DFT results

PET-OMAD-S (machine-learned potential) gives As1 Si1 W1 in P4/nmm a modulus of rigidity (Hill average) of 75.19 GPa, a polycrystalline Young's modulus (Hill) of 197.7 GPa, an elastic stiffness coefficient c11 of 212.3 GPa, an elastic stiffness coefficient c12 of 163.8 GPa, an elastic stiffness coefficient c13 of 133.4 GPa and an elastic stiffness coefficient c33 of 330.9 GPa. PET-OMAD-S (machine-learned potential) predicts that Hf3Ti2SiC6 in P31m has a modulus of rigidity (Hill average) of 71.88 GPa, a polycrystalline Young's modulus (Hill) of 190.8 GPa, a highest Γ-point phonon frequency of the simulation cell of 766.8 cm⁻¹, a νH of 0.327, a polycrystalline longitudinal sound velocity of 6.016 km s⁻¹ and an aggregate shear-wave velocity VS of 3.049 km s⁻¹. PBE gives rock-salt SrO a modulus of rigidity (Hill average) of 55.41 GPa, a polycrystalline Young's modulus (Hill) of 136.5 GPa, an elastic stiffness coefficient c11 of 160.9 GPa, an elastic stiffness coefficient c12 of 46.97 GPa, an elastic stiffness coefficient c44 of 54.40 GPa and a νH of 0.232. Measurements on it find a shear modulus of 58.7 GPa, a Young's modulus of 142.3 GPa (300 K, Hill average of single-crystal elastic constants), a C11 of 172.6 GPa (single crystal, 200 K), a C12 of 45 GPa, a C44 of 55.6 GPa (298 K) and a Poisson's ratio of 0.21 (cubic, polycrystal, 293 K). PBEsol predicts that the barium tin lead oxide Ba2SnPbO6 in P4/mmm has a modulus of rigidity (Hill average) of 79.69 GPa, a polycrystalline Young's modulus (Hill) of 198.0 GPa, a νH of 0.242, a polycrystalline longitudinal sound velocity of 5.489 km s⁻¹, an aggregate shear-wave velocity VS of 3.201 km s⁻¹ and a θD from elastic constants of 429.8 K.